orthorhombic Ca2MnO4 in Cmce by r²SCAN+U → elastic constant C44 122 GPa, elastic constant C55 80.8 GPa, elastic constant C66 64.3 GPa
tetragonal IrPtNi2Al4 in I4mm by r²SCAN → D(E) averaged from about 0.2 eV below to about 0.2 eV above EF 0.435 states/eV per atom
trigonal ordered Na0.5Li0.5CdAlF6 in P321 by r²SCAN+rVV10 → enthalpy of formation -3.28 eV atom⁻¹
tetragonal CaPb(AsO4)2 in I-4m2 by r²SCAN → magnetic moment 0.00 μB/atom
MgCu2SiSe4 in I-42m, (100) surface, 11.3 Å film by r²SCAN → surface electron affinity (EA) 4.57 eV
rhombohedral Pb3ZnSe2Te2 in R-3m by PET-OMAD-S (machine-learned potential) → lowest zone-center optical phonon frequency (negative if imaginary) 31.73 cm⁻¹
orthorhombic ErNi5Si3 in Pnma by r²SCAN → ρ × λ (worst axis) 37.4 ×10⁻¹⁶ Ω m²
monoclinic KRhHfS3 in P21/m by HSE → computed VBM–CBM gap 0.00 eV
tetragonal Ta4NbW in P4/mmm, (110) surface, 4.6-Å-thick slab by GGA-PBEsol (remark: doubtful) → D(E) averaged from about 0.2 eV below to about 0.2 eV above EF 1.255 states/eV per atom
cubic KPt2 in Fd-3m by r²SCAN → G-modulus 60 GPa, modulus of elasticity 153 GPa
tetragonal ScCo2Ga4 in I4/mmm, under 8 GPa pressure by GGA-PBEsol → lattice parameter a 6.092 Å, unit-cell edge length c 4.962 Å, calculated density 7.967 g/cc, mean nearest-neighbour (NN) spacing 2.476 Å, average distance from the Co site to its 10 nearest neighbors 2.513 Å
Cu6TaNbS8 in P-4m2, holes by HSE06 + SOC → maximum power factor per unit relaxation time (PF/τ) for Seebeck magnitudes ≥ 100 μV/K at 300 K 16 ×10¹⁰ W/(m K² s)